Compound & Space group & Method & Result \\
\hline
ScZr$_3$Ru$_4$ & Pmmm, orthorhombic & r2SCAN meta-GGA & ε′(633 nm) 3.6; ε$_2$ at 633 nm 23 \\
Pd$_2$Al & Pnma, orthorhombic & r2SCAN meta-GGA & ε′(633 nm) -9.5; ε$_2$ at 633 nm 17 \\
LaZrCo & P4/nmm, tetragonal & r2SCAN meta-GGA & ε′(633 nm) 2.6; ε$_2$ at 633 nm 24 \\
Y$_4$SiAs$_2$Se & I$\bar{4}$m2, tetragonal & r2SCAN meta-GGA & ε′(633 nm) 7.1; ε$_2$ at 633 nm 9.3 \\
Ni$_2$CuZn & Cm, monoclinic & r2SCAN meta-GGA & ε′(633 nm) -6.8; ε$_2$ at 633 nm 18 \\
CuAuZn$_2$ & Pmmn, orthorhombic & r2SCAN meta-GGA & ε′(633 nm) -16; ε$_2$ at 633 nm 7.9 \\
SmPtGe & Pnma & r2SCAN meta-GGA & ε′(633 nm) 0.71; ε$_2$ at 633 nm 15 \\
Ta$_2$V$_3$B$_6$ & Cmmm, orthorhombic & r2SCAN meta-GGA & ε$_2$ at 633 nm 21 \\